{"compound": "film of hexagonal BaAgSb(0001) on monoclinic Ta2O5(100)", "method": "r2SCAN+rVV10 with HSE06 band edges", "valence offset (film less substrate) [eV]": 4.93, "conduction offset (film less substrate) [eV]": 0.60}
{"compound": "film of tetragonal AlGaAs2(112) [zincblende (110)] on cubic SiGe(110), fit 2", "method": "r2SCAN+rVV10 with HSE06 band edges", "remark": "not checked against measurements", "valence offset (film less substrate) [eV]": -0.62, "conduction offset (film less substrate) [eV]": 0.12}
{"compound": "P-1 Ca2V2O7(101) on Fm-3m Rb2PbCl6(100)", "method": "r2SCAN+rVV10 with HSE06 band edges", "valence offset (film less substrate) [eV]": 0.26, "conduction offset (film less substrate) [eV]": 2.49}
{"compound": "film of orthorhombic SrGd2O4(001) on orthorhombic Sr2Ta2O7(010)", "method": "r2SCAN+rVV10 with HSE06 band edges", "remark": "4f levels left out", "valence offset (film less substrate) [eV]": 1.61, "conduction offset (film less substrate) [eV]": 2.34}
{"compound": "film of orthorhombic InS(010) on rhombohedral SrZrN2(10-14)", "method": "r2SCAN+rVV10 with HSE06 band edges", "valence offset (film less substrate) [eV]": -1.00, "conduction offset (film less substrate) [eV]": -0.26}
{"compound": "I-42d CdSiAs2(101) on I-42d MgSiAs2(101), fit 2", "method": "r2SCAN+rVV10 with HSE06 band edges", "remark": "not checked against measurements", "valence offset (film less substrate) [eV]": 0.41, "conduction offset (film less substrate) [eV]": 0.11}
{"compound": "film of rhombohedral ZnTiO3(0001) on tetragonal Ca2ZnN2(001)", "method": "r2SCAN+rVV10 with HSE06 band edges", "valence offset (film less substrate) [eV]": -3.78, "conduction offset (film less substrate) [eV]": -0.619}
{"compound": "F-43m ZnS(111)A on P-3m1 La2O3(0001)", "method": "r2SCAN+rVV10 with HSE06 band edges", "valence offset (film less substrate) [eV]": 1.41, "conduction offset (film less substrate) [eV]": -0.46}
{"compound": "F-43m ZnS(110) on P-4m2 HgCdTe2(100) [zincblende (110)]", "method": "r2SCAN+rVV10 with HSE06 band edges", "valence offset (film less substrate) [eV]": -1.26, "conduction offset (film less substrate) [eV]": 1.71}
{"compound": "film of cubic RuTe2(111) on rhombohedral Al4C3(0001)", "method": "r2SCAN+rVV10 with HSE06 band edges", "valence offset (film less substrate) [eV]": -0.38, "conduction offset (film less substrate) [eV]": -1.82}
{"compound": "film of tetragonal K2MgH4(001) on cubic AlP(110)", "method": "r2SCAN+rVV10 with HSE06 band edges", "valence offset (film less substrate) [eV]": -0.445, "conduction offset (film less substrate) [eV]": 1.89}
{"compound": "film of tetragonal CdSnAs2(110) on tetragonal CuAlTe2(110)", "method": "HSE06", "remark": "not checked against measurements", "valence offset (film less substrate) [eV]": 0.07, "conduction offset (film less substrate) [eV]": -1.86}
{"compound": "film of cubic La2Hf2O7(110) on monoclinic Cu2SnS3(010)", "method": "r2SCAN+rVV10 with HSE06 band edges", "valence offset (film less substrate) [eV]": -2.18, "conduction offset (film less substrate) [eV]": 3.12}
{"compound": "film of cubic LiF(100) on rhombohedral KPrS2(10-14)", "method": "r2SCAN+rVV10 with HSE06 band edges", "remark": "4f levels left out", "valence offset (film less substrate) [eV]": -4.53, "conduction offset (film less substrate) [eV]": 4.24}
{"compound": "film of orthorhombic MoO3(100) on rhombohedral KDyS2(10-14)", "method": "r2SCAN+rVV10 with HSE06 band edges", "remark": "4f levels left out", "valence offset (film less substrate) [eV]": -2.42, "conduction offset (film less substrate) [eV]": -2.37}
{"compound": "film of cubic Si(100) on tetragonal SrTiN2(001)", "method": "r2SCAN+rVV10 with HSE06 band edges", "valence offset (film less substrate) [eV]": 1.11, "conduction offset (film less substrate) [eV]": 0.310}
{"compound": "film of orthorhombic Bi2TeO6(010) on orthorhombic Ta3N5(110)", "method": "r2SCAN+rVV10 with HSE06 band edges", "valence offset (film less substrate) [eV]": -1.43, "conduction offset (film less substrate) [eV]": -0.694}
{"compound": "film of cubic MnS(100) on cubic LaN(100)", "method": "r2SCAN+rVV10 with HSE06 band edges", "valence offset (film less substrate) [eV]": 0.45, "conduction offset (film less substrate) [eV]": 2.63}
{"compound": "film of orthorhombic Ag3PS4(100) on tetragonal SnO2(110)", "method": "r2SCAN+rVV10 with HSE06 band edges", "valence offset (film less substrate) [eV]": 1.97, "conduction offset (film less substrate) [eV]": 1.42}
{"compound": "film of tetragonal CdGeAs2(100) on cubic Si(110)", "method": "r2SCAN+rVV10 with HSE06 band edges", "valence offset (film less substrate) [eV]": 0.220, "conduction offset (film less substrate) [eV]": -0.441}
{"compound": "film of monoclinic HfSe3(001) on cubic ZnSe(100)", "method": "r2SCAN+rVV10 with HSE06 band edges", "valence offset (film less substrate) [eV]": -0.44, "conduction offset (film less substrate) [eV]": -1.95}
{"compound": "film of cubic CoSb3(110) on tetragonal CdZnTe2(100) [zincblende (110)]", "method": "r2SCAN+rVV10 with HSE06 band edges", "valence offset (film less substrate) [eV]": 0.77}
{"compound": "film of orthorhombic Bi2TeO5(100) on rhombohedral Ba2NF(10-14)", "method": "r2SCAN+rVV10 with HSE06 band edges", "valence offset (film less substrate) [eV]": -1.25, "conduction offset (film less substrate) [eV]": 0.00}
{"compound": "film of monoclinic ZrS3(001) on tetragonal HfSiO4(101)", "method": "r2SCAN+rVV10 with HSE06 band edges", "valence offset (film less substrate) [eV]": 0.16, "conduction offset (film less substrate) [eV]": -5.16}
{"compound": "film of cubic TlBr(110) on hexagonal MoTe2(0001), fit 2", "method": "r2SCAN+rVV10 with HSE06 band edges", "valence offset (film less substrate) [eV]": -0.589, "conduction offset (film less substrate) [eV]": 0.0526}
{"compound": "film of hexagonal Li3As(0001) on cubic Si(110), fit 2", "method": "r2SCAN+rVV10 with HSE06 band edges", "valence offset (film less substrate) [eV]": -0.231, "conduction offset (film less substrate) [eV]": -0.265}
{"compound": "Pnma P2O5(100) on Pca21 HfO2(110)", "method": "r2SCAN+rVV10 with HSE06 band edges", "valence offset (film less substrate) [eV]": -4.74, "conduction offset (film less substrate) [eV]": -3.17}
{"compound": "film of cubic MgO(100) on cubic GaAs(110)", "method": "r2SCAN+rVV10 with HSE06 band edges", "valence offset (film less substrate) [eV]": -1.17, "conduction offset (film less substrate) [eV]": 4.22, "experiment": "the interface of GaAs with MgO: valence band offset 4.2 eV (GaAs's edge is the higher, n-type GaAs), conduction band offset 2.2 eV (MgO's edge is the higher, n-type GaAs)"}
{"compound": "film of monoclinic PaOBr3(10-1) on orthorhombic Nd2S3(100)", "method": "r2SCAN+rVV10 with HSE06 band edges", "remark": "4f levels left out", "valence offset (film less substrate) [eV]": -1.02, "conduction offset (film less substrate) [eV]": 0.353}
{"compound": "film of hexagonal BN(0001) on tetragonal Ba2ZrO4(001), fit 2", "method": "r2SCAN+rVV10 with HSE06 band edges", "valence offset (film less substrate) [eV]": -1.40, "conduction offset (film less substrate) [eV]": -0.492}
{"compound": "film of cubic AlP(100) on tetragonal Ag2ZnSnS4(001)", "method": "r2SCAN+rVV10 with HSE06 band edges", "valence offset (film less substrate) [eV]": 0.831, "conduction offset (film less substrate) [eV]": 1.77}
{"compound": "film of orthorhombic Sr2Ge(100) on rhombohedral Al2O3(01-12)", "method": "r2SCAN+rVV10 with HSE06 band edges", "valence offset (film less substrate) [eV]": 4.77, "conduction offset (film less substrate) [eV]": -2.64}